First-principles data

[r2SCAN] Ta2PdPt6 (C2/m): bare conduction-electron plasma energy Ep = 3.26 eV, unscreened plasma energy (minimum over polarisation directions) = 2.99 eV, solar absorptance of an opaque sample = 40 %, T_vis of a 10 nm film = 16 %, width of the energy range where the principal components of Re ε differ in sign = 0.00 eV, average interband dielectric loss factor ε″ over the 800–2500 nm band = 47
[r2SCAN] SrPt2Au4 (I4/mmm): bare conduction-electron plasma energy Ep = 4.26 eV, unscreened plasma energy (minimum over polarisation directions) = 3.14 eV, LSPR quality factor −ε′/ε″ (λ = 633 nm) = 0.23, solar absorptance of an opaque sample = 41 %, T_vis of a 10 nm film = 30 %, width of the energy range where the principal components of Re ε differ in sign = 0.00 eV
[r²SCAN+rVV10] La4AgSe2S (P2/m): bare conduction-electron plasma energy Ep = 2.63 eV, unscreened plasma energy (minimum over polarisation directions) = 2.39 eV, lowest plasmon frequency = 2.19 eV, transparency bandwidth above the plasmon resonance = 0.00 eV, LSPR quality factor −ε′/ε″ (λ = 633 nm) = 0.81, solar absorptance of an opaque sample = 51 %
[r2SCAN] Au5In3 (Cmcm): bare conduction-electron plasma energy Ep = 5.50 eV, unscreened plasma energy (minimum over polarisation directions) = 5.31 eV, lowest plasmon frequency = 10.16 eV, LSPR quality factor −ε′/ε″ (λ = 633 nm) = 1.3, solar absorptance of an opaque sample = 20 %, T_vis of a 10 nm film = 20 %
[r2SCAN] Mg5Ga4Ge (P4/mmm): bare conduction-electron plasma energy Ep = 9.19 eV, unscreened plasma energy (minimum over polarisation directions) = 7.60 eV, lowest plasmon frequency = 13.45 eV, LSPR quality factor −ε′/ε″ (λ = 633 nm) = 3.2, solar absorptance of an opaque sample = 16 %, T_vis of a 10 nm film = 27 %
[r2SCAN] Mg4Cu (I4/m): bare conduction-electron plasma energy Ep = 6.83 eV, unscreened plasma energy (minimum over polarisation directions) = 6.37 eV, lowest plasmon frequency = 11.35 eV, LSPR quality factor −ε′/ε″ (λ = 633 nm) = 2.0, solar absorptance of an opaque sample = 15 %, T_vis of a 10 nm film = 20 %
[r2SCAN] CaRh2Zn2 (P4/mbm): bare conduction-electron plasma energy Ep = 3.89 eV, unscreened plasma energy (minimum over polarisation directions) = 3.56 eV, lowest plasmon frequency = 11.69 eV, LSPR quality factor −ε′/ε″ (λ = 633 nm) = 0.16, solar absorptance of an opaque sample = 44 %, T_vis of a 10 nm film = 34 %
[r2SCAN] LaPtPO (P4/nmm): bare conduction-electron plasma energy Ep = 4.39 eV, unscreened plasma energy (minimum over polarisation directions) = 0.49 eV, lowest plasmon frequency = 1.87 eV, transparency bandwidth above the plasmon resonance = 0.36 eV, solar absorptance of an opaque sample = 55 %, T_vis of a 10 nm film = 73 %
[r2SCAN] V3Mo3Ru (P2_1/m): bare conduction-electron plasma energy Ep = 5.07 eV, unscreened plasma energy (minimum over polarisation directions) = 4.87 eV, lowest plasmon frequency = 10.95 eV, LSPR quality factor −ε′/ε″ (λ = 633 nm) = 0.07, solar absorptance of an opaque sample = 34 %, T_vis of a 10 nm film = 13 %
[r2SCAN] RuPtAl2 (P4/mmm): bare conduction-electron plasma energy Ep = 4.98 eV, unscreened plasma energy (minimum over polarisation directions) = 4.85 eV, solar absorptance of an opaque sample = 49 %, T_vis of a 10 nm film = 27 %, average interband dielectric loss factor ε″ over the 800–2500 nm band = 15
[r2SCAN] Sc3Rh2IrSn3 (P-62m): bare conduction-electron plasma energy Ep = 3.32 eV, unscreened plasma energy (minimum over polarisation directions) = 3.06 eV, lowest plasmon frequency = 10.87 eV, solar absorptance of an opaque sample = 50 %, T_vis of a 10 nm film = 20 %, width of the energy range where the principal components of Re ε differ in sign = 0.10 eV
[r2SCAN] SrPt2Zn3 (P6/mmm): bare conduction-electron plasma energy Ep = 4.88 eV, unscreened plasma energy (minimum over polarisation directions) = 3.91 eV, lowest plasmon frequency = 11.70 eV, LSPR quality factor −ε′/ε″ (λ = 633 nm) = 1.1, solar absorptance of an opaque sample = 32 %, T_vis of a 10 nm film = 44 %
[r2SCAN] Hf2RhIr (Pmmn): bare conduction-electron plasma energy Ep = 4.75 eV, unscreened plasma energy (minimum over polarisation directions) = 3.98 eV, lowest plasmon frequency = 13.65 eV, LSPR quality factor −ε′/ε″ (λ = 633 nm) = 0.12, solar absorptance of an opaque sample = 42 %, T_vis of a 10 nm film = 32 %
[r2SCAN] IrPd2Sb6 (P-31m): bare conduction-electron plasma energy Ep = 3.53 eV, unscreened plasma energy (minimum over polarisation directions) = 3.30 eV, lowest plasmon frequency = 16.20 eV, solar absorptance of an opaque sample = 41 %, T_vis of a 10 nm film = 13 %, width of the energy range where the principal components of Re ε differ in sign = 0.00 eV
[r2SCAN] CoPt2 (I4/mmm): bare conduction-electron plasma energy Ep = 7.01 eV, unscreened plasma energy (minimum over polarisation directions) = 5.51 eV, LSPR quality factor −ε′/ε″ (λ = 633 nm) = 0.68, solar absorptance of an opaque sample = 27 %, T_vis of a 10 nm film = 18 %, width of the energy range where the principal components of Re ε differ in sign = 0.00 eV
[r2SCAN] Ba2Ag3In6 (P-62m): bare conduction-electron plasma energy Ep = 3.02 eV, unscreened plasma energy (minimum over polarisation directions) = 2.34 eV, lowest plasmon frequency = 10.33 eV, LSPR quality factor −ε′/ε″ (λ = 633 nm) = 0.34, solar absorptance of an opaque sample = 37 %, T_vis of a 10 nm film = 25 %
[r2SCAN] SrPd6Sn4 (P-6m2): bare conduction-electron plasma energy Ep = 3.71 eV, unscreened plasma energy (minimum over polarisation directions) = 3.28 eV, lowest plasmon frequency = 12.77 eV, LSPR quality factor −ε′/ε″ (λ = 633 nm) = 0.19, solar absorptance of an opaque sample = 38 %, T_vis of a 10 nm film = 30 %
[r2SCAN] BaNi3Ag2 (P6/mmm): bare conduction-electron plasma energy Ep = 3.31 eV, unscreened plasma energy (minimum over polarisation directions) = 2.97 eV, lowest plasmon frequency = 9.22 eV, LSPR quality factor −ε′/ε″ (λ = 633 nm) = 0.13, solar absorptance of an opaque sample = 43 %, T_vis of a 10 nm film = 28 %
[r2SCAN] Co3RuSb8 (P2/m): bare conduction-electron plasma energy Ep = 2.37 eV, unscreened plasma energy (minimum over polarisation directions) = 1.15 eV, lowest plasmon frequency = 17.88 eV, solar absorptance of an opaque sample = 51 %, T_vis of a 10 nm film = 15 %, width of the energy range where the principal components of Re ε differ in sign = 0.23 eV
[r2SCAN] Sr2TaPt7P3 (I-4m2): bare conduction-electron plasma energy Ep = 2.69 eV, unscreened plasma energy (minimum over polarisation directions) = 1.94 eV, lowest plasmon frequency = 14.71 eV, solar absorptance of an opaque sample = 49 %, T_vis of a 10 nm film = 27 %, width of the energy range where the principal components of Re ε differ in sign = 0.00 eV
[r²SCAN+rVV10] Y4Bi3Se (Cmmm): bare conduction-electron plasma energy Ep = 3.42 eV, unscreened plasma energy (minimum over polarisation directions) = 3.37 eV, lowest plasmon frequency = 15.17 eV, solar absorptance of an opaque sample = 62 %, T_vis of a 10 nm film = 37 %, width of the energy range where the principal components of Re ε differ in sign = 0.00 eV
[r2SCAN] Y3MgC4 (Immm): bare conduction-electron plasma energy Ep = 2.96 eV, unscreened plasma energy (minimum over polarisation directions) = 2.60 eV, lowest plasmon frequency = 15.42 eV, LSPR quality factor −ε′/ε″ (λ = 633 nm) = 0.06, solar absorptance of an opaque sample = 54 %, T_vis of a 10 nm film = 44 %
[r2SCAN] HfFeCoSn (F-43m): bare conduction-electron plasma energy Ep = 3.49 eV, lowest plasmon frequency = 18.00 eV, solar absorptance of an opaque sample = 51 %, T_vis of a 10 nm film = 30 %, average interband dielectric loss factor ε″ over the 800–2500 nm band = 22
[r2SCAN] RhPd4In5 (P4/mmm): bare conduction-electron plasma energy Ep = 6.58 eV, unscreened plasma energy (minimum over polarisation directions) = 6.18 eV, lowest plasmon frequency = 11.66 eV, LSPR quality factor −ε′/ε″ (λ = 633 nm) = 0.63, solar absorptance of an opaque sample = 33 %, T_vis of a 10 nm film = 48 %
[r²SCAN+rVV10] Cu2MgTe3 (P2_1/m): bare conduction-electron plasma energy Ep = 4.34 eV, unscreened plasma energy (minimum over polarisation directions) = 0.65 eV, lowest plasmon frequency = 2.62 eV, transparency bandwidth above the plasmon resonance = 0.00 eV, solar absorptance of an opaque sample = 57 %
[r2SCAN] TiV3W2 (P-3m1): bare conduction-electron plasma energy Ep = 2.80 eV, unscreened plasma energy (minimum over polarisation directions) = 2.31 eV, lowest plasmon frequency = 21.25 eV, solar absorptance of an opaque sample = 38 %, T_vis of a 10 nm film = 13 %, width of the energy range where the principal components of Re ε differ in sign = 0.00 eV
[r2SCAN] Hf6C3O2N (C2/m): bare conduction-electron plasma energy Ep = 4.98 eV, unscreened plasma energy (minimum over polarisation directions) = 3.79 eV, lowest plasmon frequency = 19.19 eV, LSPR quality factor −ε′/ε″ (λ = 633 nm) = 0.81, solar absorptance of an opaque sample = 33 %, T_vis of a 10 nm film = 47 %
[r2SCAN] CaPd5In7 (Imm2): bare conduction-electron plasma energy Ep = 3.83 eV, unscreened plasma energy (minimum over polarisation directions) = 3.37 eV, lowest plasmon frequency = 11.66 eV, LSPR quality factor −ε′/ε″ (λ = 633 nm) = 0.66, solar absorptance of an opaque sample = 34 %, T_vis of a 10 nm film = 31 %
[r²SCAN+rVV10] AuCu3-type LaBi3: bare conduction-electron plasma energy Ep = 6.63 eV, lowest plasmon frequency = 13.44 eV, LSPR quality factor −ε′/ε″ (λ = 633 nm) = 0.65, solar absorptance of an opaque sample = 30 %, T_vis of a 10 nm film = 19 %, average interband dielectric loss factor ε″ over the 800–2500 nm band = 36
[r2SCAN] NdNiGa2 (Cmmm): bare conduction-electron plasma energy Ep = 4.55 eV, unscreened plasma energy (minimum over polarisation directions) = 2.36 eV, lowest plasmon frequency = 13.65 eV, LSPR quality factor −ε′/ε″ (λ = 633 nm) = 0.19, solar absorptance of an opaque sample = 44 %, T_vis of a 10 nm film = 36 %
[r2SCAN] Ti5Ga2Al (I4/mmm): bare conduction-electron plasma energy Ep = 3.16 eV, unscreened plasma energy (minimum over polarisation directions) = 2.30 eV, lowest plasmon frequency = 16.33 eV, LSPR quality factor −ε′/ε″ (λ = 633 nm) = 0.03, solar absorptance of an opaque sample = 42 %, T_vis of a 10 nm film = 25 %
[r2SCAN] PdZn11In (C2/m): bare conduction-electron plasma energy Ep = 6.84 eV, unscreened plasma energy (minimum over polarisation directions) = 6.58 eV, lowest plasmon frequency = 11.94 eV, LSPR quality factor −ε′/ε″ (λ = 633 nm) = 0.98, solar absorptance of an opaque sample = 19 %, T_vis of a 10 nm film = 13 %